According to r²SCAN, a (001) thin film of TiIn (thickness ≈ 10 Å, indexed as {10-10} in the underlying hexagonal cell, Au substituted for the outermost In) has a magnetization M of 0.69 μB per atom.
At the r²SCAN level, triiron silicide in Pm-3n, no. 223 shows a magnetization M of 1.90 μB per atom. Measurements on Fe3Si (D0_3, Fm-3m) find a saturation moment per atom of 1.27 μB (6.5 K, bulk, prepared at 800 C).
At the r²SCAN level, Ba4CrPa3O12 in Im-3m shows a magnetization M of 0.05 μB per atom.
According to r²SCAN, FePtAl2 in Fm-3m, no. 225 has a magnetization M of 0.00 μB per atom.
At the GGA-PBEsol level, Zr2FeIn3 in P63/mmc, no. 194 (in the Zr2FeAl3 lattice) shows a magnetization M of 0.14 μB per atom.
At the r²SCAN level, Cs2AmNb2O7 in Cmcm shows a magnetization M of 0.00 μB per atom.
According to r²SCAN, Sc2Fe5AlB2 in P4/mbm, no. 127 has a magnetization M of 0.76 μB per atom.
At the r²SCAN level, Sc2Hf3N4 in P-3m1, no. 164 shows a magnetization M of 0.00 μB per atom.
At the GAM level, the (001) surface of VAlF5 in Immm (11.3 Å film) shows a magnetization M of 0.43 μB per atom.
According to r²SCAN, sodium fluoride in F-43m, no. 216 has a magnetization M of 0.00 μB per atom.
According to HSE, BaRhSbO6 in P-31c, no. 163 (in the BaRhBiO6 lattice) has a magnetization M of 0.22 μB per atom.
At the r2SCAN+rVV10 level, CeAm3As4 in Cmmm, no. 65 shows a magnetization M of 2.38 μB per atom.
According to r²SCAN, Y4CoSn8 in Pmm2, no. 25 has a magnetization M of 0.00 μB per atom.
According to r²SCAN, NiCu4 in I4/mmm, no. 139 has a magnetization M of 0.01 μB per atom.
According to r²SCAN, Ag3InCl2F6 in C2/m, no. 12 has a magnetization M of 0.00 μB per atom.
At the r²SCAN level, La4Ce3AcN8 in R-3m, no. 166 shows a magnetization M of 0.00 μB per atom.